Simulation summary

Ba₄CuAgAu₈Sb₆ [#121] by DFT (r2SCAN) => volume of the conventional unit cell (40 atoms) 1024 Å³
hexagonal cadmium(II) selenide by DFT (LDA) => volume of the conventional unit cell (Z = 2) 108.0 Å³
chromium germanium carbide MAX phase by HSEsol => volume of the conventional unit cell 95.68 Å³, number of formula units Z 2
Ge₂SeS [#160] by r2SCANh => volume of the conventional unit cell (hexagonal axes) 330.5 Å³, number of formula units Z 3, volume per atom 27.54 Å³